crystal, symmetry, measured, functional, calculated bandgap energy [eV]
FeIn2SbO7, Imma, -, HSE06 hybrid DFT, 1.96
K2RuO2F4, C2/m, -, r2SCAN meta-GGA, 1.45
cubic Li-Mg-Rh-Sn compound LiMgRhSn, F4̄3m, -, r2SCAN meta-GGA, 0.00
cubic Hf₃N₄, -, "band gap 1.8 eV (cubic Th3P4 type, nearly direct; spectroscopy combined with theory, soft X-ray spectroscopy)", HISS+SOC, 2.33